Calculated properties

crystal, theory, remark, dielectric constant κ (static)
Ge₂₁As₂₉Se₅₀ glass, r2SCAN meta-GGA, a learned potential made the glass, 10.618
(ZnO)₀.₅₈₆(Ga₂O₃)₀.₁₄₉(MgO)₀.₂₆₄ glass, r2SCAN meta-GGA, a learned potential made the glass, 10.984
amorphous Ta54Te46 oxide, r2SCAN meta-GGA, a learned potential made the glass, 19.173
(SnO₂)₀.₇₀₁(Ga₂O₃)₀.₁₅₆(In₂O₃)₀.₁₄₃ glass, r2SCAN meta-GGA, a learned potential made the glass, 14.095